DFT results

Within PET-MAD-S 1.6 (machine-learned potential), MgB₂ (magnesium boride) (P6/mmm, hexagonal) (cell parameters taken from YB₂) is found to have a lowest ω_opt(Γ) (< 0 if imaginary) of 191.1 cm^-1.